Simulation summary

Crystal  Space group  Theory  Total magnetization [μB per formula unit]
SrPt2  Fd-3m  DFT-r2SCAN  0.00